r2SCAN meta-GGA gives Cd(NH3)F2 in R3m a cell volume V (hexagonal axes) of 205.6 Å³ and a number of formula units Z of 3. DFT (PBEsol) predicts that Pt₃Zn₂Si in R3̄m has a conventional cell volume (hexagonal axes, Z = 3) of 273.7 Å³ and a volume per atom of 15.20 Å³. r2SCAN meta-GGA predicts that Cd₃Ni₄Fe in P4/mmm has a cell volume V (Z = 1) of 111.8 Å³. SCAN gives ordered Ga₀.₅In₀.₅N in P3m1 a unit-cell volume of 53.77 Å³, a number of atoms in the cell of 4 and a volume per atom of 13.44 Å³. DFT (PBE) predicts that Ru in Fm3̄m has a cell volume (4 atoms) of 55.36 Å³ and a volume per atom of 13.84 Å³. r2SCAN meta-GGA gives TlSbF₆ in R3̄m a unit cell volume (hexagonal axes, Z = 3) of 401.8 Å³. PET-MAD-S 1.6 (machine-learned potential) predicts that AgK₂Fr₃SbP in R3m has a conventional cell volume (hexagonal axes, 24 atoms) of 946.3 Å³. r2SCAN meta-GGA predicts that Au₇Ag₂Pd₂ in Immm has a cell volume V (Z = 2) of 392.9 Å³.